{"formula": "tetragonal Ta₁₂Os₃Ru", "sg": "No. 139", "xc": "PBEsol+DMFT", "highest long-lived on-site d-electron moment in the paramagnetic (PM) phase [Bohr magnetons]": 0.067, "largest instantaneous d-shell magnetic moment [Bohr magnetons]": 1.511, "effective mass enhancement": 1.016}
{"formula": "Fe5Pt3", "sg": "I-4m2", "case": "at 3 GPa", "xc": "r²SCAN", "net spin moment [μ_B/atom]": 1.96}
{"formula": "hexagonal AuInS₂", "sg": "No. 194", "case": "temp. 300 K", "xc": "r²SCAN", "lattice contribution to the thermal conductivity [W/(m K)]": 8.2, "lattice thermal conductivity κ_pure of isotopically pure material [W/(m K)]": 8.2, "lattice thermal conductivity at a grain size of 100 nm [W/(m K)]": 4.6, "lattice thermal diffusivity (D_lat) [mm²/s]": 5.1, "volumetric heat capacity at constant volume [MJ/(m³ K)]": 1.59, "Cv-weighted anharmonic phonon linewidth as % of frequency": 1.7}
{"formula": "defect chalcopyrite HgGa2Te4", "sg": "I-4", "xc": "HSE06 + spin-orbit coupling", "600 K conductivity-to-relaxation-time ratio (undoped) [×10¹⁸ per Ω m s]": 1.7e-05, "900 K conductivity-to-relaxation-time ratio (undoped) [×10¹⁸ per Ω m s]": 0.0022}
{"formula": "InAl3As3Bi", "sg": "P3m1", "xc": "GGA-PBEsol", "ΔHf [eV per atom]": -0.19}
{"formula": "tetragonal AgGaSiSe₄", "sg": "No. 82", "xc": "r²SCAN+rVV10", "Se 4p PDOS per atom integrated over occupied states": 4.5, "centre of gravity of the occupied Se 4p states with respect to the top of the valence band [eV]": -2.57}
{"formula": "cubic Rb₂SeCl₆", "sg": "No. 225", "case": "free carriers (electrons)", "xc": "HSE06 + spin-orbit coupling", "Seebeck coefficient at 900 K and a carrier concentration of 1e+18 cm⁻³ [μV/K]": -671, "Seebeck coefficient at 900 K and a carrier concentration of 1e+19 cm⁻³ [μV/K]": -473, "Seebeck coefficient at 900 K and a carrier concentration of 1e+20 cm⁻³ [μV/K]": -278, "Seebeck coefficient at 900 K and a carrier concentration of 1e+21 cm⁻³ [μV/K]": -99}
{"formula": "tetragonal Ni₂IrPd", "sg": "No. 123", "xc": "r²SCAN", "ΔHf [eV per atom]": 0.04}
{"formula": "Ni2CuAl3", "sg": "Cmmm", "xc": "r²SCAN", "lowest Γ-point phonon frequency excluding acoustic modes (imaginary reported as negative) [cm-1]": 86.75}
{"formula": "tetragonal La₇SiBi₂N₂", "sg": "No. 139", "xc": "r²SCAN+rVV10", "elastic shear modulus [GPa]": 34.1, "modulus of elasticity in tension [GPa]": 87.2, "Poisson's ratio σ": 0.28, "theoretical density [g/cm3]": 7.23, "bulk modulus [GPa]": 65.4, "universal anisotropic index": 0.39}
{"formula": "triclinic V₂(PO₄)(P₂O₇)", "sg": "No. 2", "xc": "r²SCAN+U", "mean Bader charge on vanadium atoms [e]": 2.19, "mean Bader charge on phosphorus atoms [e]": 3.90, "mean Bader charge on oxygen atoms [e]": -1.46}
{"formula": "monoclinic Cu₃PSe₃S (010) surface", "sg": "No. 8", "case": "top layer CuSe, then CuSe, from the bulk band edges", "xc": "HSE06", "surface ionisation energy [eV]": 5.98}